Computed values

* Mg5Te4S (I-4m2): r2SCAN+rVV10 lattice thermal conductivity κ_a at 300 K from r2SCAN BTE calculations 8.63 W m-1 K-1, κ_ph(300 K) parallel to b from the Peierls–Boltzmann equation at the r²SCAN level 8.63 W m-1 K-1, lattice thermal conductivity along the c axis at 300 K (BTE, r2SCAN) 5.59 W m-1 K-1, phonon mean free path at which the normalized cumulative κ_L reaches 0.5 (BTE with r2SCAN, T = 300 K) 87.9 nm, r2SCAN-BTE orientationally averaged lattice thermal conductivity at 300 K in the isotopically pure limit 7.90 W m-1 K-1, four-phonon contribution to the total scattering rate of heat-carrying phonons at 300 K (BTE, r2SCAN) 16.0 %
* SrZn2O3 (Immm): r²SCAN lattice thermal conductivity κ_a at 300 K from r2SCAN BTE calculations 4.52 W m-1 K-1, κ_ph(300 K) parallel to b from the Peierls–Boltzmann equation at the r²SCAN level 4.95 W m-1 K-1, lattice thermal conductivity along the c axis at 300 K (BTE, r2SCAN) 4.09 W m-1 K-1, phonon mean free path at which the normalized cumulative κ_L reaches 0.5 (BTE with r2SCAN, T = 300 K) 15.3 nm, r2SCAN-BTE orientationally averaged lattice thermal conductivity at 300 K in the isotopically pure limit 4.55 W m-1 K-1, four-phonon contribution to the total scattering rate of heat-carrying phonons at 300 K (BTE, r2SCAN) 10.6 %